First-principles data

IrPS (P213, cubic) by PBEsol → unit cell volume (Z = 4) 178.6 Å³, volume per atom 14.89 Å³
VPd6Al (Fm-3m, cubic) by r2SCAN → cell volume 465.3 Å³, number of formula units Z 4
RuPt5Al6 (C2/m, monoclinic) by MACE-MPA-0 (machine-learned potential) → volume of the conventional unit cell 345.0 Å³, number of formula units Z 2
Mg2NiO3 (P-3m1, trigonal) by PBEsol → volume of the conventional unit cell (6 atoms) 55.09 Å³
Ta3VO10 (Amm2, orthorhombic) by r2SCAN → unit cell volume 454.9 Å³, number of atoms in the cell 28, volume per atom 16.25 Å³
TiO2 (titanium(IV) oxide) (P42/nmc, tetragonal) by r2SCAN → volume of the conventional unit cell 59.03 Å³, number of atoms in the cell 6, volume per atom 9.838 Å³
Pt5Ag4 (I4/mmm, tetragonal) by HISS → cell volume 286.5 Å³, number of atoms in the cell 18, volume per atom 15.92 Å³
CoF3 (cobaltic fluoride) (Ibam, orthorhombic) by HSE06 → conventional cell volume (16 atoms) 216.3 Å³, volume per atom 13.52 Å³
Co5GaB2 (I4/mcm) by r2SCAN → unit-cell volume (32 atoms) 307.2 Å³
Sc6PtAuIn4 (I4/mmm, tetragonal) by HSE06 → unit cell volume 511.0 Å³, number of formula units Z 2
ordered Mg0.75Zn0.25Se (Cm, monoclinic) by PBE+D3 → conventional cell volume (16 atoms) 410.5 Å³
LiZrCu4 (F-43m, cubic) by r2SCAN → unit cell volume 331.6 Å³, number of formula units Z 4, volume per atom 13.82 Å³
Sr6PaO8 (Fm-3m, cubic) by r2SCAN → cell volume (Z = 4) 1093 Å³
Y2Cu3Si (Pmm2, orthorhombic) by r2SCAN → conventional cell volume (6 atoms) 110.2 Å³, volume per atom 18.37 Å³
Ga6PSb5 (Cm, monoclinic) by PET-OMAD-S (machine-learned potential) → conventional cell volume 646.1 Å³, number of formula units Z 2, volume per atom 26.92 Å³
wurtzite beryllium telluride by r2SCAN → unit cell volume (4 atoms) 90.96 Å³